DFT results

Compound, Space group, Method, Unit-cell volume [Å³], Number of formula units Z
monoclinic Rb4CsF5, "C2/m, #12", DFT-r2SCAN, 466.2, 2